First-principles data

formula	space group	method	result
Zr3PdPt2In2Ga	Amm2	r²SCAN	states at Fermi level with spin-orbit coupling 0.26 per eV per atom
Co5Pt4	I4/mmm	r²SCAN	states at Fermi level with spin-orbit coupling 0.63 per eV per atom; cohesive energy with spin-orbit coupling 4.92 eV/atom
Au$_6$ZrY$_2$	C2/m, #12	r²SCAN	states at Fermi level with spin-orbit coupling 0.38 per eV per atom
Bi$_2$SnLa$_4$	I-42d, #122	r²SCAN+rVV10	states at Fermi level with spin-orbit coupling 0.74 per eV per atom
Mo$_5$W$_6$Ta	Immm, #71	r²SCAN	states at Fermi level with spin-orbit coupling 0.40 per eV per atom
TiSbPoO$_6$	P312, #149	r²SCAN	states at Fermi level with spin-orbit coupling 0.44 per eV per atom
W$_3$O$_{11}$P	P2$_1$2$_1$2$_1$, #19	r²SCAN	states at Fermi level with spin-orbit coupling 0.12 per eV per atom; cohesive energy with spin-orbit coupling 6.16 eV/atom
AuRh$_4$Ti$_3$	R-3m, #166	r²SCAN	states at Fermi level with spin-orbit coupling 0.61 per eV per atom
TaSc$_5$N$_6$	C2/m, #12	r²SCAN	states at Fermi level with spin-orbit coupling 0.19 per eV per atom; cohesive energy with spin-orbit coupling 6.77 eV/atom
Au$_2$Ag$_2$Ca	I4/mmm, #139	r²SCAN	states at Fermi level with spin-orbit coupling 0.35 per eV per atom
AuRh$_3$La$_6$	P2$_1$/m, #11	r²SCAN	states at Fermi level with spin-orbit coupling 0.58 per eV per atom
Pt$_2$RhGe$_4$	R-3m, #166	r²SCAN	states at Fermi level with spin-orbit coupling 0.34 per eV per atom
Sc2Pt3Al	R-3m	r²SCAN	states at Fermi level with spin-orbit coupling 0.48 per eV per atom; cohesive energy with spin-orbit coupling 5.72 eV/atom
Au$_6$BaGe$_3$	R3, #146	r²SCAN	states at Fermi level with spin-orbit coupling 0.42 per eV per atom
Pt$_6$IrFe$_3$	P2$_1$/m, #11	r²SCAN	states at Fermi level with spin-orbit coupling 0.73 per eV per atom; cohesive energy with spin-orbit coupling 5.29 eV/atom
Au$_5$Pd$_4$Sc	P-1, #2	r²SCAN	states at Fermi level with spin-orbit coupling 0.31 per eV per atom